Compound	Space group	Theory	Remark	Magnetic moment [μB/formula unit]
tetragonal Y2ScCu2	#127	r²SCAN	-	1.73
monoclinic YCuO2	#11	r2SCANh	-	0.00
FrAsS2	Cc	r²SCAN	-	0.00
hexagonal TbAuGe	#186	PBE	4f moments left out	0.00
orthorhombic LiHF2	#58	HSE06	-	0.00
K2Fe2TiO6	C2221	HSE06	-	0.00
hexagonal Nb2Mn3Os	#194	r2SCAN+rVV10	-	0.00
rhombohedral Zr3Fe8Cd	#160	r²SCAN	-	15.45